Computed values

At the PET-MAD-S 1.6 (machine-learned potential) level, orthorhombic Sn2Rh (Fddd, no. 70) shows a shear modulus (Hill average) of 38.95 GPa, a Young's modulus (Hill average) of 102.0 GPa, a Poisson's ratio (Hill average) of 0.309, a longitudinal speed of sound in a polycrystal of 3.871 km/s, a transverse speed of sound in a polycrystal of 2.036 km/s and an elastic Debye temperature of 249.5 K.
According to MACE-MPA-0 (machine-learned potential), orthorhombic IrRuVSi3 (Pmm2, no. 25) has a shear modulus (Hill average) of 35.87 GPa, a Young's modulus (Hill average) of 100.8 GPa, a Poisson's ratio (Hill average) of 0.405, a longitudinal speed of sound in a polycrystal of 5.484 km/s, a transverse speed of sound in a polycrystal of 2.192 km/s and an elastic Debye temperature of 294.1 K.
According to MACE-MPA-0 (machine-learned potential), Ca4SbSe2Cl (I4/mmm) has a shear modulus (Hill average) of 26.45 GPa, a Young's modulus (Hill average) of 64.61 GPa, an elastic constant C11 of 94.30 GPa, an elastic constant C12 of 15.72 GPa, an elastic constant C13 of 15.08 GPa and an elastic constant C33 of 70.59 GPa.
At the PET-OMat-S (machine-learned potential) level, monoclinic Hf4Si5Ge3 (Cm, no. 8) shows a shear modulus (Hill average) of 72.94 GPa, a Young's modulus (Hill average) of 181.2 GPa, a Poisson's ratio (Hill average) of 0.242, a longitudinal speed of sound in a polycrystal of 4.964 km/s, a transverse speed of sound in a polycrystal of 2.895 km/s and an elastic Debye temperature of 371.4 K.
According to PET-MAD-S 1.6 (machine-learned potential), orthorhombic PtIrW2 (Cmmm, no. 65) has a shear modulus (Hill average) of 150.5 GPa, a Young's modulus (Hill average) of 382.6 GPa, a Poisson's ratio (Hill average) of 0.271, a longitudinal speed of sound in a polycrystal of 4.806 km/s, a transverse speed of sound in a polycrystal of 2.692 km/s and an elastic Debye temperature of 361.0 K.
At the PET-OMAD-S (machine-learned potential) level, Ti2WAu (Ama2) shows a shear modulus (Hill average) of 75.44 GPa, a Young's modulus (Hill average) of 197.9 GPa, a Poisson's ratio (Hill average) of 0.312, a longitudinal speed of sound in a polycrystal of 4.698 km/s, a transverse speed of sound in a polycrystal of 2.456 km/s and an elastic Debye temperature of 325.9 K.